orthorhombic Sc4AuS2 [Cmcm, #63] | r2SCAN | partial DOS of Sc 3d states at EF per eV and Sc atom: 0.62 | partial DOS of Au 5d states at EF per eV and Au atom: 0.066 | partial DOS of S 3p states at EF per eV and S atom: 0.037
Y2In3 [Fdd2] | r2SCAN | partial DOS of Y 4d states at EF per eV and Y atom: 1.10 | partial DOS of In 5s states at EF per eV and In atom: 0.037 | partial DOS of In 5p states at EF per eV and In atom: 0.30
tetragonal Ti2Ag3 [P4/nmm, #129] | r2SCAN | partial DOS of Ti 3d states at EF per eV and Ti atom: 0.73 | partial DOS of Ag 4d states at EF per eV and Ag atom: 0.028
tetragonal NbNi9In2 [P4/mmm, #123] | r2SCAN | partial DOS of Nb 4d states at EF per eV and Nb atom: 0.17 | partial DOS of Ni 3d states at EF per eV and Ni atom: 0.63 | partial DOS of In 5s states at EF per eV and In atom: 0.047 | partial DOS of In 5p states at EF per eV and In atom: 0.093
monoclinic Ni3RhAs8 [P2/m, #10] | r2SCAN | partial DOS of Ni 3d states at EF per eV and Ni atom: 0.24 | partial DOS of Rh 4d states at EF per eV and Rh atom: 0.23 | partial DOS of As 4s states at EF per eV and As atom: 0.029 | partial DOS of As 4p states at EF per eV and As atom: 0.21
monoclinic MnCuAu4 [C2/m, #12] | r2SCAN | partial DOS of Mn 3d states at EF per eV and Mn atom: 0.34 | partial DOS of Cu 3d states at EF per eV and Cu atom: 0.15 | partial DOS of Au 5d states at EF per eV and Au atom: 0.080
orthorhombic Ce3ZnS6 [Cmc2_1, #36] | r2SCAN | partial DOS of Ce 5d states at EF per eV and Ce atom: 0.041 | partial DOS of Ce 4f states at EF per eV and Ce atom: 4.59 | partial DOS of Zn 3d states at EF per eV and Zn atom: 0.002 | partial DOS of S 3p states at EF per eV and S atom: 0.046
tetragonal Zr3Pt2 [P4/mbm, #127] | r2SCAN | partial DOS of Zr 4d states at EF per eV and Zr atom: 1.16 | partial DOS of Pt 5d states at EF per eV and Pt atom: 0.23
Ca2Pt6Ge3 [P-62m] | r2SCAN | partial DOS of Ca 3d states at EF per eV and Ca atom: 0.21 | partial DOS of Pt 5d states at EF per eV and Pt atom: 0.35 | partial DOS of Ge 4s states at EF per eV and Ge atom: 0.047 | partial DOS of Ge 4p states at EF per eV and Ge atom: 0.37
Sr2Pd3AlGe4 [P-4m2] | r2SCAN | partial DOS of Sr 4d states at EF per eV and Sr atom: 0.33 | partial DOS of Pd 4d states at EF per eV and Pd atom: 0.28 | partial DOS of Al 3p states at EF per eV and Al atom: 0.14 | partial DOS of Ge 4s states at EF per eV and Ge atom: 0.059 | partial DOS of Ge 4p states at EF per eV and Ge atom: 0.48
Y3RhIn3Ge2 [P-62m] | r2SCAN | partial DOS of Y 4d states at EF per eV and Y atom: 0.44 | partial DOS of Rh 4d states at EF per eV and Rh atom: 0.21 | partial DOS of In 5s states at EF per eV and In atom: 0.012 | partial DOS of In 5p states at EF per eV and In atom: 0.14 | partial DOS of Ge 4s states at EF per eV and Ge atom: 0.015 | partial DOS of Ge 4p states at EF per eV and Ge atom: 0.068
FeCoAlGe [F-43m] | r2SCAN | partial DOS of Fe 3d states at EF per eV and Fe atom: 0.33 | partial DOS of Co 3d states at EF per eV and Co atom: 0.23 | partial DOS of Al 3p states at EF per eV and Al atom: 0.058 | partial DOS of Ge 4s states at EF per eV and Ge atom: 0.004 | partial DOS of Ge 4p states at EF per eV and Ge atom: 0.077